DFT results

r2SCAN run on Ag3Zn4 in P6_3/m, #176 finished: wavelength (dip in reflectance) = 520 nm, reflectance (dip in reflectance) = 56 %